Compound  Symmetry  System  expt.  Method  Calculated VBM–CBM gap [eV]
NaIn<sub>2</sub>Br<sub>3</sub>  No. 71  Imm2 ordering  -  CAM-B3LYP  4.89
ZrTi<sub>4</sub>Ir  No. 12  -  -  HSE06  0.00
CdFe2I6Cl2  P-3  -  -  r2SCAN+U+rVV10  1.47
Au<sub>6</sub>PNbS<sub>8</sub>  No. 115  -  -  HSE06  1.04
BaCu<sub>2</sub>O<sub>4</sub>  No. 69  -  -  HSE06+D3  2.70
Sr4BiSbBr2  P21/m  -  -  PBEsol  0.68
K<sub>2</sub>Na<sub>4</sub>Co<sub>2</sub>O<sub>5</sub>  No. 136  -  -  r2SCAN+U  2.36
Ca<sub>3</sub>SeC<sub>3</sub>  No. 65  ε_[010] = +1.5%, uniaxial  -  PBEsol+D4  0.32
Cu3PSe3S  Cm  -  -  HSE06  1.13
Ce2PdIn8  P4/mmm  +3% uniaxial strain along [100]  unstrained Ce2PdIn8 (P4/mmm): band gap 0 eV (a metal, no gap)  PBEsol+SOC  0.00
Ca<sub>2</sub>CrF<sub>6</sub>  No. 14  -  -  HSE06  3.98
Ba<sub>2</sub>Pd<sub>2</sub>Si<sub>3</sub>Ge<sub>3</sub>  No. 5  -  -  HISS  0.00
gallium(III) fluoride (GaF<sub>3</sub>)  No. 167  at the r2SCAN geometry  band gap 9.6 eV (rhombohedral)  r2SCANh  7.38
ScRhAs  No. 189  -  -  r2SCAN  0.00
RbPbSbCl<sub>6</sub>  No. 149  -  -  vdW-DF3-opt1  2.90
RbCuCdO<sub>2</sub>  No. 13  -  -  r2SCAN  1.81
Y<sub>3</sub>Pd<sub>2</sub>Al<sub>7</sub>  No. 166  uniaxial [0001] strain of +2%, laterally clamped  -  PBEsol  0.00
Zr<sub>2</sub>Cu<sub>3</sub>Zn  No. 194  -  -  r2SCAN  0.00
K<sub>3</sub>Sc<sub>2</sub>NpTe<sub>6</sub>  No. 12  -  -  r2SCAN+rVV10  0.92
Al2B2N2SbAs  Cm  -  -  r2SCAN  0.00
TiCo<sub>2</sub>Pt  No. 65  -  -  AM05  0.00
Cu<sub>2</sub>HgSiSSe<sub>3</sub>  No. 8  -  -  LC-ωPBE  5.59
Ag<sub>2</sub>AuV<sub>3</sub>S<sub>6</sub>  No. 189  -  -  HSE06  0.14
Tl<sub>4</sub>Cu<sub>3</sub>CdF<sub>12</sub>  No. 204  -  -  r2SCAN  0.92
Al<sub>4</sub>BAs<sub>4</sub>Sb  No. 160  lattice parameters set to Ga<sub>4</sub>BAs<sub>4</sub>Sb values  -  r2SCAN  0.00
β-tin(II) tetraborate  -  -  -  DD-RSH-CAM with spin-orbit coupling  5.84
gadolinium indate (GdInO<sub>3</sub>)  No. 194  -  -  HSE06  3.46
Ca<sub>2</sub>Ir<sub>2</sub>GaSi  No. 99  -  -  r2SCAN  0.00
Cs<sub>2</sub>KIn<sub>3</sub>F<sub>12</sub>  No. 166  -  -  r2SCAN  5.48
Ca<sub>23</sub>Hf<sub>4</sub>MoO<sub>32</sub>  No. 65  -  -  HSE06  1.57
PtCu<sub>4</sub>Zn<sub>4</sub>  No. 139  -  -  r2SCAN  0.00
Ag<sub>2</sub>IrBr<sub>6</sub>  No. 225  lattice parameters set to K<sub>2</sub>IrBr<sub>6</sub> values  -  rMGGAC  0.00